* orthorhombic NaW2O9As (P212121), missing Na atom, growth conditions giving the lowest defect formation energy: r²SCAN with HSE06 band edges formation energy with Fermi level at valence band top (charge +1) 2.31 eV, formation energy with Fermi level at valence band top (charge -1) 3.27 eV
* tetragonal CdBe4Te5 (I-4m2), uniaxial [001] strain of +1.6%: GGA-PBEsol (remark: without LO-TO splitting) highest zone-center phonon 515 cm-1
* orthorhombic CuRbO2 (Cmcm): r²SCAN+U+rVV10 magnetic moment 0.0 μB/atom
* InTi3N5 (Pm): r²SCAN calculated band gap 0.0 eV